Na2CaF4 (No. 141); r2SCAN meta-GGA; effective mass of holes in the a–b plane 3.6 mₑ; m*_h,∥c 11 mₑ
C28H37N3O9 (P1); r²SCAN+rVV10; hole mass along the a-axis 18 mₑ
iron oxyfluoride (No. 84); r²SCAN+U; effective mass of holes in the a–b plane 3.8 mₑ; m*_h,∥c 3.0 mₑ
Cs2BaPu2O7 (I4/mmm); r2SCAN meta-GGA; effective mass of holes in the a–b plane 6.5 mₑ
K2(O2)Cl2 (No. 164); r²SCAN+rVV10; effective mass of holes in the a–b plane 3.7 mₑ; m*_h,∥c 5.3 mₑ
C2H3AgN3O4Re (No. 2); r²SCAN+rVV10; effective hole mass along a direction 11 degrees from the crystallographic b axis 3.0 mₑ; hole effective mass at 11 degrees from the crystallographic a direction 7.6 mₑ
CsMgP (No. 129); r²SCAN+rVV10; effective mass of holes in the a–b plane 0.72 mₑ; m*_h,∥c 10 mₑ
lanthanum diarsenide (No. 9); r2SCAN meta-GGA; m_h at 7° to [001] 0.83 mₑ; m_h* (∥ b) 0.85 mₑ; effective mass of holes at 7° to the bc-plane normal 1.4 mₑ
(HBr)(Br2) (No. 2); r²SCAN+rVV10; m_h* at 25° from [110] 0.75 mₑ; m_h* at 12° from [1−10] 2.2 mₑ; hole mass 8° off the ab-plane normal 18 mₑ
Kurrol's salt (NaPO3) (P21/c); r2SCAN meta-GGA; m_h* (∥ b) 4.0 mₑ; effective mass of holes at 28° to the bc-plane normal 17 mₑ
Ag2Cr2SnS6 (C2/m); r2SCAN meta-GGA; m_h* (∥ b) 1.1 mₑ; hole effective mass at 8 degrees from the crystallographic a direction 1.6 mₑ; hole mass 8° off the ab-plane normal 2.3 mₑ
BaCoTaO5 (C2/c); r²SCAN+U; effective mass of holes at 9° to the bc-plane normal 2.0 mₑ; m_h at 9° to [001] 12 mₑ; m_h* (∥ b) 16 mₑ